Calculated properties

Q: What does DFT-r2SCAN give for cubic Nb (space group Im-3m, no. 229)?
A: The conventional cell volume (2 atoms) is 36.09 Å³ and the volume per atom is 18.04 Å³.

Q: What does DFT-r2SCAN give for KZn4As3 (space group R-3m)?
A: The conventional cell volume (hexagonal axes) is 523.4 Å³ and the number of atoms in the cell is 24.